Simulation summary

According to r2SCAN, tetragonal Ti2Ir5GaB2 (space group P4/mbm) has a DOS at EF of 0.36 per eV per atom.
At the r²SCAN+rVV10 and r²SCAN level, bismuthinite (bismuth sulfide) shows a Raman shift Δν̃ of the most intense peak of 246 cm⁻¹, an area fraction of the most intense Raman line in per cent of 30, a Raman scattering efficiency of the most intense mode of 19000 ×10⁻⁹ per cm per sr, a summed Raman efficiency ΣS_i (all peaks) of 65000 ×10⁻⁹ per cm per sr and an isotropic average of the electronic dielectric tensor of 11.86. Measurements on Bi2S3 (Pnma) find an electronic permittivity of 10.9 (orthorhombic).
At the r²SCAN+rVV10 level, monoclinic MgGaAlTe2Se2 (space group C2) shows a V/N of 28.6 A^3/atom.
According to r²SCAN+U, rhombohedral Fr2KMo3F12 (space group R-3m) has an energy above the ground-state hull of 6 meV/atom, a volumetric mass density of 4.82 g/cc and a formation energy with SOC of -2.904 eV/atom.
At the rev-vdW-DF2 level, SnBi4S7 (space group P-3m1) shows a ΔEf of -0.49 eV/atom.
At the r2SCAN level, monoclinic HgCdO2 (space group C2/m) shows a highest polar longitudinal optical phonon frequency of 701 cm⁻¹.
According to r²SCAN+U, the rhombohedral MnWF6(01-12) surface (space group R-3) (outermost layer F, subsurface 2 F) has an ESS − EV (filled surface states) of 0.39 eV and an isotropic part of the surface stress tensor (positive for tension) of -0.1 N/m.
At the r²SCAN+rVV10 level, orthorhombic Rb3BiBr6 (space group Pnma) shows a centre of gravity of the occupied Br 4p states with respect to the top of the valence band of -1.33 eV.
At the r²SCAN+rVV10 level, orthorhombic ScInS3 (space group Cmc21) shows a pressure shift rate of the highest-frequency vibrational mode of 6.2 cm-1/GPa, a mode Grüneisen parameter of the highest-frequency phonon of 0.59, a γ_min for phonon modes with ω ≥ 50 cm-1 of -0.2 and a bulk modulus B of 35 GPa.
At the PET-OMat-S (machine-learned potential) level, monoclinic GaAl3P3Sb (space group Cm) (under an applied pressure of 4 GPa) shows a lowest optical phonon frequency at Γ (imaginary shown as negative) of 49.99 cm⁻¹.
At the r²SCAN+rVV10 level, triclinic C15H11Br2CuN2O (space group P-1) shows a magnitude of the O quadrupole coupling constant of 7.98 MHz and a max. NQR freq. (O) of 2.36 MHz.
At the PET-OMat-S (machine-learned potential) level, ZrTiAg (space group I4mm) shows a V/N of 19.4 A^3/atom.
At the r²SCAN+rVV10 level, Pnma CaSnO3(100) on Ia-3 Gd2O3(110) shows a work of separation per unit area of 1.46 J/m², a d_min (film–substrate) of 2.19 Å and an interface dipole potential step ΔV of 0.91 eV.
At the r²SCAN+rVV10 level, the orthorhombic CrRh2(010) surface (space group Cmcm) (6.8-Å-thick slab) shows a density of states N(E) averaged over approximately EF ± 0.2 eV of 1.452 states/eV per atom.
According to r²SCAN+SOC, BaNb2O6 (space group P4/m) has a valence-band spin splitting of 0.00 meV, a coefficient α of the SOC-induced valence-band spin splitting of 0.00 eV Å, a spin-orbit-induced spin splitting in the conduction band of 0.00 meV and a spin-splitting coefficient αCB of 0.00 eV Å.
At the r²SCAN+U and HSE06 level, CaCr2(PO4)2 (space group P-1) shows a band center of the strongest IR absorption of 1009 cm⁻¹, an integrated intensity of the strongest infrared absorption band of 972 km/mol, a combined IR intensity of all vibrational modes of 8802 km/mol and a highest polar longitudinal optical phonon frequency of 1199 cm⁻¹.